O66.67Zr16.67Si16.67 glass, H_i defect, mean across sites, Fermi energy at the valence band edge, with molecular H2 as the reference state
functional: HSE06
remark: this method failed its lab check; a learned potential made the glass
E_form for charge state +1: -3.57 eV
E_form for charge state -1: 4.90 eV